Computed values

PtRuV2 (space group Pmmm, #47), superlattice period 4 + 4; r2SCAN; heat of formation: -0.37 eV/atom